Simulation summary

MoP2 (molybdenum phosphide) in C2/m / r2SCAN / Drude plasma frequency 2.65 eV / root-mean-square Fermi velocity 4.24 ×10⁵ m/s / bulk resistivity × electron mean free path 31.6 ×10⁻¹⁶ Ω m² / lowest Drude plasma frequency 1.85 eV / maximum plasma frequency 3.71 eV / ρ0λ along the best axis 17.5 ×10⁻¹⁶ Ω m²
Ta2Ir5RuGe4 in I4/mmm / mBEEF / average DOS within approximately ±0.4 eV of the Fermi level 0.414 states/eV per atom
Ba2NbMoN5 (barium niobium molybdenum nitride) in Cmc21 / r2SCAN / calculated Eg 1.83 eV
Hf2TiSSe5 in P3m1 / r2SCAN+D3(BJ)-ATM / calculated energy separation between the highest filled and lowest empty states 0.186 eV
Li2RuBr6 (lithium ruthenium bromide) in P-31m / rVV10 / calculated Eg 0.00 eV
BaPtIn2Ge (barium platinum indium germanide) in I4mm / r2SCAN / mean atoms-in-molecules (AIM) basin volume for Ba 26.3 Å³ / mean atoms-in-molecules (AIM) basin volume for Pt 28.0 Å³ / mean atoms-in-molecules (AIM) basin volume for In 22.7 Å³ / mean atoms-in-molecules (AIM) basin volume for Ge 25.4 Å³
intermetallic MgTi in P-6m2 / WC / average DOS within approximately ±0.2 eV of the Fermi level 0.808 states/eV per atom
CaCu5-type NdPt5 / r2SCAN / avg. on-site spring constant k of Nd 65 N/m / avg. on-site spring constant k of Pt 196 N/m
intermetallic Sc2ZrZn5 in I4/mmm / r2SCAN / Drude plasma frequency 2.75 eV / root-mean-square Fermi velocity 3.13 ×10⁵ m/s / bulk resistivity × electron mean free path 23.3 ×10⁻¹⁶ Ω m² / lowest Drude plasma frequency 2.61 eV / maximum plasma frequency 2.82 eV / ρ0λ along the best axis 22.6 ×10⁻¹⁶ Ω m²
ZrIrAs in Imm2 / HSE06 / calculated Eg 0.00 eV
Zr6PdN (zirconium palladium nitride) in P-1 / r2SCAN / bare conduction-electron plasma energy Ep 2.64 eV / lowest of the three principal unscreened plasma energies 2.23 eV / lowest plasmon energy 15.26 eV / solar absorptance of an opaque sample 42 % / light transmittance τv of a 10 nm layer 22 % / bandwidth of hyperbolic dispersion 0.00 eV
La3Ta2O2N5 in I4/mmm / r2SCAN / first-neighbor distance r(Ta–N) 1.98 Å / first-neighbor distance r(Ta–O) 2.23 Å / first-neighbor distance r(La–O) 2.35 Å / first-neighbor distance r(La–N) 2.59 Å
LaAuTeS in R-3m / r2SCAN+rVV10 / calculated energy gap including spin-orbit interaction 0.00 eV
orthorhombic Cu2ZnGeS4, sulfur monovacancy, 4b site (0.24, 0.84, 0.87), under growth conditions most favorable to the defect / r2SCAN with HSE06 band edges (remark: further charges may be stable) / ΔHf (EF = E_VBM + Eg/2) 1.78 eV
CmZn3As3 in R-3 / r2SCAN / mn* parallel to the (001) plane 0.34 m0 / effective mass of electrons along the crystallographic c axis 1.7 m0
Mg4In2N (magnesium indium nitride) in I41/amd / r2SCAN / elastic stiffness constant C11 119 GPa / elastic stiffness constant C12 42.1 GPa / elastic stiffness constant C13 40.4 GPa / elastic stiffness constant C33 112 GPa / elastic stiffness constant C44 60.8 GPa / elastic stiffness constant C66 56.3 GPa
Fe2Cr2As2O9 in Pbam / r2SCAN+U / total magnetic moment per atom 0.00 μB/atom
Rh2S3 (rhodium sulfide) in R-3c / r2SCAN / elastic stiffness constant C11 259 GPa / elastic stiffness constant C12 107 GPa / elastic stiffness constant C13 116 GPa / elastic stiffness constant C33 198 GPa / elastic stiffness constant C44 112 GPa / elastic stiffness constant C14 -17.1 GPa
intermetallic SrCuPtGa2 in I-4m2 / PBEsol / lowest zone-center optical phonon frequency (negative if imaginary) 37.41 1/cm
Er2(C2O4)(HPO3)2·4H2O in P-1 / r2SCAN / phonon free energy at 50 K 163 meV per atom / phonon free energy at 100 K 161 meV per atom / phonon free energy at 200 K 154 meV per atom / phonon free energy at 298 K 141 meV per atom / phonon free energy at 600 K 76 meV per atom / phonon free energy at 1000 K -55 meV per atom
VF2 in P42/mnm / HSE06 / calculated direct band gap 3.64 eV
ZnMn2TiO6 (zinc manganese titanium oxide) in R3, biaxially strained by +0.75% in the (0001) plane / HSE06 / calculated Eg 2.62 eV
Sn2TaSe4Te2 in P3m1 / rVV10 / lowest zone-center optical phonon frequency (negative if imaginary) 14.97 1/cm
ordered AgGaS0.5Te1.5 in C2, phosphorus substituting for tellurium (site 1 of 2), site fraction 1/12 / optPBE-vdW (remark: doubtful: the moment doesn't fit the electron count, so bands are partly filled on this k-mesh) / net magnetic moment of the simulation cell (spin only) 0.887 μB / highest spin moment of any atom 0.158 μB